Calculated properties

Compound & Space group & Case & Functional & Remark & Result \\
\hline
NaBa3Ru2O9 & P63/mmc & Sb substituting for Ru, 1 in 4 & PBEsol+DMFT & not the ground state & largest lasting magnetic moment of any d shell in the paramagnetic regime 1.893 μB; largest instantaneous d-shell moment m$_{inst}$ 2.352 μB \\
IrSe$_{2}$Br$_{12}$ & C2/m, monoclinic & - & r2SCAN+rVV10 & - & absolute difference between majority- and minority-spin VBM energies 0.14 eV; width of the fully spin-polarized energy window above the CBM 1.51 eV \\
Pt$_{3}$NiW & C2/c, monoclinic & - & r2SCAN meta-GGA & - & average Bader volume of W 12.8 Å^3; average Bader volume of Ni 10.5 Å^3; average Bader volume of Pt 16.2 Å^3 \\
RuLaBa$_{2}$O$_{6}$ & C2/m, monoclinic & - & r2SCAN meta-GGA & - & mean Bader effective charge Q$_{B}$ of Ba 1.58 e; mean Bader effective charge Q$_{B}$ of La 2.07 e; mean Bader effective charge Q$_{B}$ of Ru 2.15 e; mean Bader effective charge Q$_{B}$ of O -1.23 e \\
Zn$_{2}$Cu$_{2}$Sc & I4/mmm, tetragonal & - & r2SCAN meta-GGA & - & EFG V$_{zz}$ (Sc) 3.56 ×10²¹ V/m²; EFG asymmetry parameter η at the Sc site 0.00; magnitude of the Sc quadrupole coupling constant 18.9 MHz; highest Sc NQR frequency 4.05 MHz; EFG V$_{zz}$ (Cu) -3.88 ×10²¹ V/m²; EFG asymmetry parameter η at the Cu site 0.00 \\
alpha-quartz SiO$_{2}$ & P3$_{2}$21, trigonal & complex of a substitutional F impurity at the O site and a substitutional Sn impurity at the Si site (F$_{\mathrm{O}}$–Sn$_{\mathrm{Si}}$) & PBE0 & - & E(+1/0) - E$_{VBM}$ 4.20 eV \\
PbLa$_{2}$Sb & Cmcm, orthorhombic & - & r2SCAN+rVV10 & - & CIELAB lightness L* 70; a* value 3; yellowness (b*) -2; colour coordinate C* (CIELAB) 4 \\
ZnMgLa$_{2}$S$_{5}$ & Cmc2$_{1}$, orthorhombic & conduction electrons & HSE06 + SOC & - & Seebeck coefficient at 600 K and a carrier concentration of 1e+18 cm⁻³ -529 μV/K; Seebeck coefficient at 600 K and a carrier concentration of 1e+19 cm⁻³ -332 μV/K; Seebeck coefficient at 600 K and a carrier concentration of 1e+20 cm⁻³ -150 μV/K; Seebeck coefficient at 600 K and a carrier concentration of 1e+21 cm⁻³ -33 μV/K \\
Ni$_{7}$Pt$_{2}$Fe$_{3}$ & P-4m2, tetragonal & - & r2SCAN meta-GGA & - & density of states within about 0.4 eV of the Fermi energy 0.642 states/eV per atom; spin polarization near E$_{F}$ -54.46 %; maximum local spin moment 3.350 μB \\
BaSrNb4O12 & P2/m & -1.2% biaxial strain in the (100) plane & r2SCAN meta-GGA & - & ΔE vs. the undeformed cell 2.389 meV atom⁻¹; average in-plane stress (σ$_{xx}$ + σ$_{yy}$)/2 (tensile > 0) -2.160 GPa \\
RhV$_{2}$Nb & Ama2, orthorhombic & - & r2SCAN meta-GGA & - & EFG V$_{zz}$ (Nb) 11.9 ×10²¹ V/m²; EFG asymmetry parameter η at the Nb site 0.05; magnitude of the Nb quadrupole coupling constant 92.0 MHz; highest Nb NQR frequency 15.3 MHz; EFG V$_{zz}$ (Rh) 0.58 ×10²¹ V/m²; EFG asymmetry parameter η at the Rh site 0.62 \\
C$_{6}$H$_{20}$I$_{4}$N$_{2}$O$_{2}$Pb & P2$_{1}$/c, monoclinic & - & r2SCAN+rVV10 shifted to the HSE06 gap & - & refractive index in the long-wavelength limit 2.01; optical permittivity ε$_{opt}$ 4.03; index of refraction at 589 nm 2.16; long-wavelength Δn 0.046; Δn(589 nm) 0.123; photon energy at which the direct absorption coefficient reaches 1 μm⁻¹ 2.59 eV \\
polar orthorhombic ZrO$_{2}$ & - & O-site vacancy (V$_{\mathrm{O}}$), 4a site (0.13, 0.43, 0.36), most favorable growth conditions for the defect & r2SCAN with HSE06 band edges & further charges may be stable & defect formation energy ΔH$_{D}$,q (q = +2, E$_{F}$ = E$_{V}$) -6.48 eV; defect formation energy ΔH$_{D}$,q (q = +1, E$_{F}$ = E$_{V}$) -2.88 eV; defect formation energy ΔH$_{D}$,q (q = 0, E$_{F}$ = E$_{V}$) 1.17 eV; defect formation energy ΔH$_{D}$,q (q = -1, E$_{F}$ = E$_{V}$) 6.04 eV; defect formation energy ΔH$_{D}$,q (q = -2, E$_{F}$ = E$_{V}$) 10.95 eV \\
TiTa5Al2C4 & P3m1 & Nb substituting for Ti, 1 in 4 & r2SCAN meta-GGA & - & energy of substitution 0.5 eV \\
CrMnK$_{3}$O$_{8}$ & R3m, rhombohedral & conduction electrons & HSE06 + SOC & The electrons are so heavy that they may hop rather than move in bands, which the calculation assumes & Seebeck coefficient at 900 K and a carrier concentration of 1e+18 cm⁻³ -861 μV/K; Seebeck coefficient at 900 K and a carrier concentration of 1e+19 cm⁻³ -663 μV/K; Seebeck coefficient at 900 K and a carrier concentration of 1e+20 cm⁻³ -464 μV/K; Seebeck coefficient at 900 K and a carrier concentration of 1e+21 cm⁻³ -263 μV/K \\
CBr$_{3}$F & Pnma, orthorhombic & - & rVV10 & - & average electron effective mass 1.01 m₀ \\
amorphous N53Si42O5 at 2.909 g/cm³ & - & - & r2SCAN+rVV10 & a learned potential made the glass; this method failed its lab check; its conductivities tend to be low & κ at room temperature in the Allen-Feldman model 1.38 W/m·K; thermal diffusivity coefficient at room temperature 0.673 mm²/s \\
Fe$_{2}$Pr$_{2}$Si$_{2}$C & C2/m, monoclinic & - & r2SCAN meta-GGA & metallic, and in good metals electrons carry most of the heat & B/G ratio 1.47; longitudinal speed of sound 5.19 km/s; shear sound velocity 3.10 km/s; average speed of sound 3.43 km/s; Debye temperature 393 K; κ$_{min}$ 0.94 W/m·K \\
Sn$_{2}$PdNiZr$_{2}$ & Pm, monoclinic & - & r2SCAN meta-GGA & - & first-neighbor distance r(Zr–Ni) 2.61 Å; first-neighbor distance r(Ni–Sn) 2.64 Å; first-neighbor distance r(Zr–Pd) 2.71 Å \\
OsSi4As4 & P1 & on the lattice of OsSi4P4 & r2SCAN meta-GGA & - & lowest q = 0 optical phonon frequency ν$_{opt}$ (minus sign if imaginary) 141.3 cm⁻¹; mean electronic dielectric constant ε$_{∞}$ 13.85; n$_{avg}$ (long-wavelength limit, mean over directions) 3.721 \\
Ga$_{6}$RuCo$_{5}$ & Cmmm, orthorhombic & - & r2SCAN meta-GGA & - & Drude plasma frequency 3.29 eV; √⟨v_F²⟩ 4.94 ×10⁵ m/s; product of electrical resistivity ρ and carrier mean free path λ 24.8 ×10⁻¹⁶ Ω m²; lowest plasma frequency ω$_{p}$ 3.14 eV; maximum Drude plasma frequency 3.54 eV; resistivity × MFP along the best axis 22.0 ×10⁻¹⁶ Ω m² \\
Al$_{2}$MgTe$_{4}$ & P-42m, tetragonal & - & r2SCAN+rVV10 & - & average Bader volume of Mg 7.5 Å^3; average Bader volume of Al 8.8 Å^3; average Bader volume of Te 49.8 Å^3 \\
RhTaB$_{3}$ & Cmcm, orthorhombic & - & r2SCAN meta-GGA & - & single-crystal elastic constant C11 508 GPa; single-crystal elastic constant C12 197 GPa; single-crystal elastic constant C13 212 GPa; single-crystal elastic constant C22 614 GPa; single-crystal elastic constant C23 183 GPa; single-crystal elastic constant C33 546 GPa \\
AlRhMo$_{2}$ & Pmmm, orthorhombic & - & r2SCAN meta-GGA & - & formation energy from the elements -0.3 eV/atom \\